{"compound": "CsPd2P2", "space_group": "C2/m", "method": "r2SCAN+rVV10", "net spin moment [μB per atom]": 0.00}
{"compound": "Rb2AgFeCl6", "space_group": "Fm-3m", "method": "r2SCAN+rVV10", "E_f [eV per atom]": -1.59}
{"compound": "hexagonal sodium antimonide", "space_group": "P6_3/mmc", "method": "r2SCAN+rVV10 with independent particles and r2SCAN+rVV10's gap, at long wavelengths", "long-wavelength birefringence in the independent-particle approximation": 0.017, "n(0) (IPA)": 2.77}
{"compound": "Cu2PdI4", "space_group": "P-1", "system": "spin polarization neglected", "method": "HSE06+D3", "cell volume per atom [Å³/atom]": 27.7}